Simulation summary

Crystal; Symmetry; Theory; Theoretical band-gap energy [eV]
Ni₁₃Pd₂; No. 2; HSE06; 0.00